Calculations on the (1 1 0) surface of zircon-type ScVO4 (4.8 Å slab) with GGA-PBEsol yield a conduction band minimum below the vacuum level of 5.0 eV.